Simulation summary

compound	space group	system	theory	result
RuO2	P42/mnm	(100) surface, 8.9 Å film	DFT-PBEsol	mean nearest-neighbour (NN) spacing 1.911 Å; slab thickness d between the centres of the outermost atoms 8.636 Å; separation of the closest pair of atoms 1.890 Å
Ti2ZrCN2	I4mm	(110) face, 8.7 Å thin film	DFT-r2SCAN	mean nearest-neighbour (NN) spacing 2.079 Å; slab thickness d between the centres of the outermost atoms 6.703 Å; separation of the closest pair of atoms 1.973 Å
MoTaC2	P-3m1	using the MoVC2 cell parameters	DFT-PBEsol	mean nearest-neighbour (NN) spacing 2.132 Å; avg. NN distance at the Ta site (6 neighbors) 2.166 Å
Ga5AlAs6	Cm	+1.6% [001] uniaxial strain, lateral dimensions fixed	DFT-PBEsol	mean nearest-neighbour (NN) spacing 2.470 Å; shortest center-to-vertex distance in the As coordination polyhedron 2.467 Å; maximum first-shell As–neighbour separation r_max 2.488 Å
Li2AlGa2As	P3m1	(11-20) surface, 8.5 Å film	DFT-PBEsol	mean nearest-neighbour (NN) spacing 2.622 Å; slab thickness d between the centres of the outermost atoms 7.132 Å; separation of the closest pair of atoms 2.541 Å
InAl2P2Sb	P3m1	using the InAl2P2As cell parameters	DFT-PBEsol	mean nearest-neighbour (NN) spacing 2.411 Å; avg. NN distance at the Sb site (4 neighbors) 2.644 Å
2H-MoSSe	-	(0001) biaxial strain, ε_∥ = +2%, ε_⊥ = 0	rev-vdW-DF2	mean nearest-neighbour (NN) spacing 2.471 Å; shortest center-to-vertex distance in the Se coordination polyhedron 2.549 Å; maximum first-shell Se–neighbour separation r_max 2.549 Å
TiWN2	P-6m2	on the lattice of HfWN2	DFT-PBEsol	mean nearest-neighbour (NN) spacing 2.201 Å; avg. NN distance at the Ti site (6 neighbors) 2.295 Å
AgCu2Sb	P-6m2	on the lattice of InCu2Sb	DFT-PBEsol	mean nearest-neighbour (NN) spacing 2.590 Å; avg. NN distance at the Ag site (6 neighbors) 2.682 Å
MgCdSe2	R-3m	using the MgZnSe2 cell parameters	DFT-PBEsol	mean nearest-neighbour (NN) spacing 2.663 Å; avg. NN distance at the Cd site (6 neighbors) 2.723 Å
Nb3ZrN4	P-6m2	on the lattice of Hf3ZrN4	DFT-PBEsol	mean nearest-neighbour (NN) spacing 2.243 Å; avg. NN distance at the Nb site (6 neighbors) 2.247 Å
AlBP2	P3m1	(11-20) biaxial strain, ε_∥ = +1%, ε_⊥ = 0	DFT-PBEsol	mean nearest-neighbour (NN) spacing 2.091 Å; shortest center-to-vertex distance in the P coordination polyhedron 1.991 Å; maximum first-shell P–neighbour separation r_max 2.400 Å